crystal, symmetry, theory, vibrational contribution to the entropy at 50 K [J/(mol K)], vibrational contribution to the entropy at 100 K [J/(mol K)], vibrational contribution to the entropy at 200 K [J/(mol K)], vibrational contribution to the entropy at 298 K [J/(mol K)], vibrational contribution to the entropy at 600 K [J/(mol K)], vibrational contribution to the entropy at 1000 K [J/(mol K)], lab value
ZnInF3, No. 221, r2SCAN, 29.0, 71.0, 136.0, 180.5, 264.5, 327.5, -
Cs2Zr(IO3)6, No. 148, r2SCAN, 105, 267, 529, 726, 1134, 1461, -
Sr2Zn2Sb2O, No. 194, r2SCAN, 34.3, 100.1, 197.4, 261.1, 379.4, 468.3, -
Li2RuF6, No. 136, r2SCAN, 10.8, 44.1, 122.4, 188.1, 327.6, 438.3, -
Ni4TiGeO8, No. 216, r2SCAN+U, 7, 42, 143, 237, 444, 613, -
BaBe(PO4)F, No. 9, r2SCAN, 14.4, 44.0, 100.0, 146.4, 253.6, 346.4, -
beta-Mg2SiO4, -, r2SCAN, 1.4, 9.8, 46.2, 85.4, 181.3, 263.9, "standard entropy = 86.4 J/(mol K) (wadsleyite, 298 K, calorimetry)"
As2SeS2, No. 14, r2SCAN+rVV10, 26.0, 65.5, 128.5, 172.5, 255.5, 318.5, -
BaAg2SiSe2S2, No. 5, r2SCAN+rVV10, 60.8, 135.2, 240.8, 312.0, 445.6, 545.6, -
CaV4O9, No. 85, r2SCAN+U, 11, 52, 153, 244, 445, 612, -
SrPd, No. 63, r2SCAN, 16.4, 41.4, 73.0, 92.4, 127.0, 152.4, -
matlockite-type PrOCl, -, r2SCAN, 7.2, 25.8, 59.4, 84.0, 132.6, 170.1, -
Mg2Cu, No. 70, r2SCAN, 6.3, 26.7, 64.8, 91.8, 141.9, 179.7, standard entropy = 22.05 cal/(mol K) (298 K)
Sr6YRh(BO3)6, No. 148, r2SCAN, 38, 157, 394, 589, 1024, 1392, -
Mn3Fe2Si3, P63/mcm, r2SCAN, 7.2, 40.8, 122.4, 188.0, 316.8, 416.8, -
Rb3VO(CO3)(O2)2, No. 8, r2SCAN, 51, 127, 247, 335, 520, 673, -
Ta2PdSe2S4, No. 12, r2SCAN+rVV10, 28.8, 84.6, 189.0, 265.5, 414.0, 526.5, -
9R-BaMnO3, R-3m, r2SCAN+U, 8.0, 27.5, 68.5, 103.5, 179.5, 240.5, -
Cu3Au-type Zr3In, -, r2SCAN, 14.4, 52.0, 110.0, 147.6, 216.0, 266.8, -
Al2SeS2, No. 12, r2SCAN+rVV10, 12.0, 38.5, 90.5, 131.0, 211.5, 273.5, -
C18H16MnN5O4, No. 2, r2SCAN+rVV10, 48, 128, 282, 422, 801, 1197, -
Nb2Ir2InSb, No. 122, r2SCAN, 16.8, 63.0, 144.0, 198.6, 300.0, 375.6, -
SbO2F, C2/c, r2SCAN, 3.6, 16.8, 48.4, 76.0, 135.2, 183.6, -
La8O8Te3Se, No. 123, r2SCAN, 82, 228, 460, 628, 954, 1204, -
Co3(BO3)2, No. 18, r2SCAN+U, 7, 36, 109, 174, 322, 450, -
Li3BN2, P21/c, r2SCAN, 1.8, 12.6, 47.4, 82.2, 163.8, 233.4, -
layered antiperovskite Li7O2Br3, I4/mmm, r2SCAN, 26, 86, 204, 298, 487, 636, -
CH10AlFN2O6P2, Cmcm, r2SCAN+rVV10, 14, 53, 147, 239, 462, 676, -
LaPd, No. 63, r2SCAN, 20.2, 47.0, 79.2, 98.6, 133.2, 158.6, -
Ca2In2S5, No. 164, r2SCAN+rVV10, 30.6, 90.0, 198.9, 277.2, 426.6, 540.0, -
SbAsP2, No. 8, r2SCAN+rVV10, 18.0, 47.2, 94.8, 129.2, 195.2, 245.2, -
Cu3Mg(OH)6Cl2, No. 164, r2SCAN+rVV10, 22, 79, 193, 290, 515, 706, -